{"compound": "Al4PtCa", "space_group": "Cmcm", "method": "r2SCAN meta-GGA", "theoretical bandgap energy [eV]": 0.00}
{"compound": "double perovskite RuNdSr2O6(11-1) surface", "method": "r2SCAN meta-GGA", "surface energy [J/m^2]": 1.09}
{"compound": "YSc2Ir", "space_group": "Pnma", "method": "r2SCAN meta-GGA", "DOS at the Fermi level [per eV per atom]": 0.94}
{"compound": "Li2KAsBr6", "space_group": "R-3", "method": "r2SCAN+rVV10", "electric field gradient V_zz at Br [×10²¹ V/m²]": 26.8, "asymmetry parameter of the electric field gradient at Br": 0.07, "absolute value of eQV_zz/h at the bromine nucleus [MHz]": 200, "highest ν_NQR(Br) [MHz]": 100}
{"compound": "HgZn2PbSe2Te2", "space_group": "Cm", "method": "DFT (PBEsol)", "frequency of the lowest Γ-point optical mode (negative values denote imaginary frequencies) [cm⁻¹]": 21.51}
{"compound": "Na2Ge3P3", "space_group": "C2/m", "system": "T = 300 K", "method": "r2SCAN meta-GGA", "median mean free path (MFP) of heat-conducting phonons [nm]": 15, "median phonon group velocity (heat-carrying modes) [km s⁻¹]": 2.3, "κ-weighted median phonon relaxation time [ps]": 6.0}
{"compound": "NiTaHfSi2(010) surface", "space_group": "C2/m", "system": "thickness t = 7.6 Å", "method": "DFT-LDA", "remark": "doubtful: it includes the strain energy of another functional's geometry", "surface energy [J/m^2]": 2.88}
{"compound": "ErAuIn", "space_group": "P-62m", "method": "r2SCAN meta-GGA", "occupation n_5d per Er atom": 2.1, "occupied Er 5d band center relative to the Fermi level [eV]": -2.68, "occupation n_5d per Au atom": 9.5, "occupied Au 5d band center relative to the Fermi level [eV]": -5.36, "occupation n_5s per In atom": 1.2, "occupied In 5s band center relative to the Fermi level [eV]": -6.16}
{"compound": "C8H8OS2", "space_group": "P-1", "method": "HSE06+D3", "theoretical bandgap energy [eV]": 2.85}
{"compound": "Ti2AgSn", "space_group": "P4/mmm", "method": "r2SCAN meta-GGA", "magnetic moment per atom [μ_B/atom]": 0.00}
{"compound": "CoTa4P", "space_group": "P4/mcc", "method": "r2SCAN meta-GGA", "remark": "metallic, and in good metals electrons carry most of the heat", "κ_e (Wiedemann–Franz, 300 K) [W/(m K)]": 6.8, "bulk-to-shear modulus ratio": 1.87, "longitudinal acoustic velocity [km s⁻¹]": 5.27, "speed of sound (transverse waves) [km s⁻¹]": 2.95, "average speed of sound [km s⁻¹]": 3.28, "characteristic Debye temperature Θ [K]": 392, "minimum lattice thermal conductivity κ_min [W/(m K)]": 1.0}
{"compound": "Ba2CuTeO6", "space_group": "C2/m", "method": "r2SCAN meta-GGA", "magnetic moment per atom [μ_B/atom]": 0.00}
{"compound": "AgScY", "space_group": "I4mm", "method": "r2SCAN meta-GGA", "ω_p [eV]": 3.35, "v_F,rms [×10⁵ m/s]": 3.86, "ρλ [×10⁻¹⁶ Ω m²]": 19.1, "minimum plasma energy ħω_p [eV]": 1.98, "ħω_p (max) [eV]": 3.86, "ρ × λ (best axis) [×10⁻¹⁶ Ω m²]": 14.7}
{"compound": "PdNb", "space_group": "P4/nmm", "method": "PET-OMat-S (machine-learned potential)", "stiffness matrix element C44 [GPa]": 85.91, "Poisson's ratio (Voigt–Reuss–Hill average)": 0.388}
{"compound": "CH5N5O6PbS", "space_group": "P-1", "method": "r2SCAN+rVV10", "a-axis hole effective mass [m0]": 3.4, "hole effective mass at 20° from the c* axis [m0]": 18}
{"compound": "Y2AsPSe8", "space_group": "C2", "method": "r2SCAN+D3(BJ)", "frequency of the lowest Γ-point optical mode (negative values denote imaginary frequencies) [cm⁻¹]": 50.43}
{"compound": "Pd12Ba2Si7", "space_group": "P-6", "method": "r2SCAN meta-GGA", "ρλ figure of merit along the worst transport axis [×10⁻¹⁶ Ω m²]": 35.4}
{"compound": "InPd2Ba8", "space_group": "C2/m", "method": "r2SCAN meta-GGA", "occupation n_5p per In atom": 3.4, "occupied In 5p band center relative to the Fermi level [eV]": -0.79}
{"compound": "CuY3O", "space_group": "Cmcm", "method": "r2SCAN meta-GGA", "theoretical density [g/cm^3]": 5.64, "decomposition energy (negative if stable) [meV/atom]": 40, "energy of cohesion [eV atom⁻¹]": 5.17, "density of states at the Fermi level [per eV per atom]": 0.68}
{"compound": "SrCaZnAsP", "space_group": "Cmc21", "method": "r2SCAN meta-GGA", "largest component of the Pockels tensor [pm/V]": 0.86, "(n³r)_max [pm/V]": 21.4, "maximum electro-optic figure of merit n³r/ε (ε along the field) [pm/V]": 1.25}
{"compound": "Sc4PSb3", "space_group": "Cmmm", "method": "r2SCAN meta-GGA", "N(E) within ~0.2 eV of E_F [states/eV per atom]": 0.142, "Hill-averaged shear modulus G_H [GPa]": 45.09, "E_VRH [GPa]": 113.1, "Poisson's ratio (Voigt–Reuss–Hill average)": 0.254, "polycrystalline longitudinal sound velocity [km s⁻¹]": 5.213, "shear sound speed (polycrystalline) [km s⁻¹]": 2.994}
{"compound": "NiGa2S4 (nickel gallium sulfide)", "space_group": "I-4", "method": "DFT-LDA", "remark": "doubtful: it includes the strain energy of another functional's geometry", "E_form [eV atom⁻¹]": -0.56}
{"compound": "Ir2V2Ca", "space_group": "I4/mmm", "method": "r2SCAN meta-GGA", "electric field gradient V_zz at Ca [×10²¹ V/m²]": 1.21, "asymmetry parameter of the electric field gradient at Ca": 0.00, "absolute value of eQV_zz/h at the calcium nucleus [MHz]": 1.19, "highest ν_NQR(Ca) [MHz]": 0.255, "electric field gradient V_zz at V [×10²¹ V/m²]": 2.92, "asymmetry parameter of the electric field gradient at V": 0.00}
{"compound": "RuRh3Sr8O16", "space_group": "I-4", "method": "r2SCAN meta-GGA", "fractional change in magnetic moment per fractional change in volume": 0.04, "bulk modulus (K) [GPa]": 137}